HSE06 with spin–orbit coupling predicts that GaAs0.375Sb0.625/InP on In0.5625Al0.4375As(001) has an electron barrier from the first layer into the second of -0.186 eV, a hole barrier from the first layer into the second of 0.904 eV, a calculated first layer's gap of 0.636 eV and a calculated second layer's gap of 1.355 eV. HSE06 with spin–orbit coupling predicts that Cd0.125Zn0.875O/ZnO on Cd0.125Zn0.875O(10−10) has an electron barrier from the first layer into the second of 0.254 eV, a calculated first layer's gap of 2.13 eV and a calculated second layer's gap of 2.40 eV. HSE06 with spin–orbit coupling predicts that the junction between Ge and GaAs1−xSbx (x = 0.25), coherently strained to (110)-oriented GaAs (remark: this method failed a lab check: barrier for electrons) has an electron barrier from the first layer into the second of 0.053 eV. HSE06 with spin–orbit coupling gives the junction between AlxGa1−xSb (x = 0.9375) and AlxGa1−xSb (x = 0.75), coherently strained to (001)-oriented GaSb an electron barrier from the first layer into the second of 0.013 eV, a hole barrier from the first layer into the second of -0.086 eV, a calculated first layer's gap of 1.423 eV and a calculated second layer's gap of 1.350 eV.